Simulation summary

Task: estimate the DFT (r2SCAN) result for cubic Au1 Pt4 U1 (F-43m, #216).
Answer: mean Bader basin volume (U) 18.3 Å³, mean Bader basin volume (Pt) 17.3 Å³ and mean Bader basin volume (Au) 19.8 Å³

Q: What does r2SCAN+rVV10 give for Zn2GaTe4 (I-42m)?
A: The mean Bader basin volume (Zn) is 16.8 Å³, the mean Bader basin volume (Ga) is 18.1 Å³ and the mean Bader basin volume (Te) is 38.3 Å³.

Q: What does DFT (r2SCAN) give for Ba2PdPtGa6 (R-3m)?
A: The mean Bader basin volume (Ba) is 27.9 Å³, the mean Bader basin volume (Pd) is 21.7 Å³, the mean Bader basin volume (Pt) is 28.0 Å³ and the mean Bader basin volume (Ga) is 19.8 Å³.

Q: What does DFT (r2SCAN) give for monoclinic Al2 Au6 Sn1 (C2/m, #12)?
A: The mean Bader basin volume (Au) is 23.1 Å³, the mean Bader basin volume (Al) is 6.8 Å³ and the mean Bader basin volume (Sn) is 18.3 Å³.

Q: What does r2SCAN+rVV10 give for triclinic C10H6CrO5 (P-1, #2)?
A: The mean Bader basin volume (Cr) is 8.9 Å³, the mean Bader basin volume (H) is 5.1 Å³, the mean Bader basin volume (C) is 9.8 Å³ and the mean Bader basin volume (O) is 18.6 Å³.

Q: What does DFT (r2SCAN) give for monoclinic Ir1 La6 Ru2 (C2/m, #12)?
A: The mean Bader basin volume (La) is 27.8 Å³, the mean Bader basin volume (Ru) is 27.2 Å³ and the mean Bader basin volume (Ir) is 36.3 Å³.

Q: What does DFT (r2SCAN) give for orthorhombic Au1 Eu1 In4 (Cmcm, #63)?
A: The mean Bader basin volume (Eu) is 22.0 Å³, the mean Bader basin volume (Au) is 26.2 Å³ and the mean Bader basin volume (In) is 25.3 Å³.

Q: What does r2SCAN+U give for CaFe2Sb2(PO4)6 (R-3)?
A: The mean Bader basin volume (Ca) is 13.0 Å³, the mean Bader basin volume (Fe) is 7.5 Å³, the mean Bader basin volume (Sb) is 8.5 Å³, the mean Bader basin volume (P) is 2.8 Å³ and the mean Bader basin volume (O) is 15.4 Å³.

Q: What does DFT (r2SCAN) give for MgZr3Cu4 (I4/mmm)?
A: The mean Bader basin volume (Mg) is 5.7 Å³, the mean Bader basin volume (Zr) is 15.7 Å³ and the mean Bader basin volume (Cu) is 20.2 Å³.

Q: What does r2SCAN+rVV10 give for monoclinic Ag1 Ba2 Bi2 (C2/m, #12)?
A: The mean Bader basin volume (Ba) is 30.6 Å³, the mean Bader basin volume (Ag) is 28.5 Å³ and the mean Bader basin volume (Bi) is 46.3 Å³.

Q: What does DFT (r2SCAN) give for monoclinic Ge1 S2 Sc6 Te3 (C2/m, #12)?
A: The mean Bader basin volume (Sc) is 11.8 Å³, the mean Bader basin volume (Ge) is 31.1 Å³, the mean Bader basin volume (Te) is 36.2 Å³ and the mean Bader basin volume (S) is 26.7 Å³.

Task: estimate the DFT (r2SCAN) result for Sc2Ni3Ga9 (C2/c).
Answer: mean Bader basin volume (Sc) 11.6 Å³, mean Bader basin volume (Ni) 14.0 Å³ and mean Bader basin volume (Ga) 15.9 Å³

Task: estimate the DFT (r2SCAN) result for orthorhombic Cu1 P1 Zr2 (Amm2, #38).
Answer: mean Bader basin volume (Zr) 15.4 Å³, mean Bader basin volume (Cu) 17.0 Å³ and mean Bader basin volume (P) 20.6 Å³

Q: What does r2SCAN+rVV10 give for triclinic Au1 Br1 O3 Se1 (P-1, #2)?
A: The mean Bader basin volume (Au) is 18.4 Å³, the mean Bader basin volume (Se) is 15.7 Å³, the mean Bader basin volume (Br) is 34.0 Å³ and the mean Bader basin volume (O) is 13.7 Å³.

Q: What does r2SCAN+rVV10 give for C32H30Fe2N4O2 (P-1)?
A: The mean Bader basin volume (N) is 12.4 Å³, the mean Bader basin volume (H) is 6.5 Å³, the mean Bader basin volume (Fe) is 10.3 Å³, the mean Bader basin volume (C) is 9.7 Å³ and the mean Bader basin volume (O) is 16.6 Å³.

Task: estimate the DFT (r2SCAN) result for tetragonal Ge2 La1 Pd1 Rh1 (P4/nmm, #129).
Answer: mean Bader basin volume (La) 21.1 Å³, mean Bader basin volume (Rh) 19.5 Å³, mean Bader basin volume (Pd) 20.3 Å³ and mean Bader basin volume (Ge) 17.0 Å³

Q: What does DFT (r2SCAN) give for monoclinic Mn1 Na2 Rh2 S6 (C2/m, #12)?
A: The mean Bader basin volume (Na) is 9.4 Å³, the mean Bader basin volume (Mn) is 9.3 Å³, the mean Bader basin volume (Rh) is 14.0 Å³ and the mean Bader basin volume (S) is 25.4 Å³.

Task: estimate the DFT (r2SCAN) result for rhombohedral Ba6 O18 W3 Y2 (R-3m, #166).
Answer: mean Bader basin volume (Ba) 22.6 Å³, mean Bader basin volume (Y) 11.9 Å³, mean Bader basin volume (W) 8.6 Å³ and mean Bader basin volume (O) 13.6 Å³

Q: What does r2SCAN+rVV10 give for monoclinic C11H16NO5P (P2_1, #4)?
A: The mean Bader basin volume (C) is 9.6 Å³, the mean Bader basin volume (H) is 5.2 Å³, the mean Bader basin volume (P) is 3.5 Å³, the mean Bader basin volume (O) is 17.8 Å³ and the mean Bader basin volume (N) is 12.5 Å³.

Task: estimate the DFT (r2SCAN) result for monoclinic F8 Lu2 Pb1 (C2/m, #12).
Answer: mean Bader basin volume (Pb) 19.6 Å³, mean Bader basin volume (Lu) 11.1 Å³ and mean Bader basin volume (F) 12.6 Å³

Q: What does DFT (r2SCAN) give for TiVCr (Cmcm)?
A: The mean Bader basin volume (Ti) is 11.5 Å³, the mean Bader basin volume (V) is 13.9 Å³ and the mean Bader basin volume (Cr) is 17.4 Å³.

Q: What does DFT (r2SCAN) give for La2AgAu3Zn4 (P-4m2)?
A: The mean Bader basin volume (La) is 22.8 Å³, the mean Bader basin volume (Ag) is 21.1 Å³, the mean Bader basin volume (Au) is 26.2 Å³ and the mean Bader basin volume (Zn) is 15.4 Å³.

Q: What does DFT (r2SCAN) give for rhombohedral Cu6 Pd3 Pt2 (R-3m, #166)?
A: The mean Bader basin volume (Pd) is 15.1 Å³, the mean Bader basin volume (Pt) is 16.2 Å³ and the mean Bader basin volume (Cu) is 11.4 Å³.

Q: What does DFT (r2SCAN) give for NiTiVS4 (Imma)?
A: The mean Bader basin volume (Ni) is 12.6 Å³, the mean Bader basin volume (Ti) is 9.1 Å³, the mean Bader basin volume (V) is 9.5 Å³ and the mean Bader basin volume (S) is 22.1 Å³.

Task: estimate the r2SCAN+rVV10 result for triclinic C16H16O3 (P-1, #2).
Answer: mean Bader basin volume (C) 9.9 Å³, mean Bader basin volume (H) 6.4 Å³ and mean Bader basin volume (O) 13.4 Å³

Task: estimate the DFT (r2SCAN) result for monoclinic Ag2 Sc3 Zn4 (C2/m, #12).
Answer: mean Bader basin volume (Sc) 12.0 Å³, mean Bader basin volume (Ag) 23.9 Å³ and mean Bader basin volume (Zn) 19.1 Å³

Q: What does DFT (r2SCAN) give for orthorhombic B2 Bi1 Ca1 Ga1 O7 (Cmm2, #35)?
A: The mean Bader basin volume (Ca) is 11.6 Å³, the mean Bader basin volume (Bi) is 16.9 Å³, the mean Bader basin volume (Ga) is 8.2 Å³, the mean Bader basin volume (B) is 1.2 Å³ and the mean Bader basin volume (O) is 13.2 Å³.

Task: estimate the DFT (r2SCAN) result for triclinic Ba1 Bi1 O6 Sb1 Sr1 (P-1, #2).
Answer: mean Bader basin volume (Ba) 22.6 Å³, mean Bader basin volume (Sr) 17.4 Å³, mean Bader basin volume (Bi) 16.7 Å³, mean Bader basin volume (Sb) 9.1 Å³ and mean Bader basin volume (O) 14.5 Å³

Task: estimate the r2SCAN+rVV10 result for rhombohedral Br1 N2 Sr4 (R-3m, #166).
Answer: mean Bader basin volume (Sr) 26.2 Å³, mean Bader basin volume (N) 22.7 Å³ and mean Bader basin volume (Br) 35.2 Å³

Q: What does r2SCAN+rVV10 give for triclinic Ag1 Cl1 F2 (P-1, #2)?
A: The mean Bader basin volume (Ag) is 16.8 Å³, the mean Bader basin volume (Cl) is 27.3 Å³ and the mean Bader basin volume (F) is 13.9 Å³.

Task: estimate the DFT (r2SCAN) result for orthorhombic Ca1 In1 Mg1 Pt1 (Amm2, #38).
Answer: mean Bader basin volume (Ca) 14.7 Å³, mean Bader basin volume (Mg) 8.3 Å³, mean Bader basin volume (Pt) 36.3 Å³ and mean Bader basin volume (In) 30.5 Å³

Q: What does r2SCAN+rVV10 give for monoclinic Br4 Ca1 La1 (C2/c, #15)?
A: The mean Bader basin volume (Ca) is 14.3 Å³, the mean Bader basin volume (La) is 22.7 Å³ and the mean Bader basin volume (Br) is 35.2 Å³.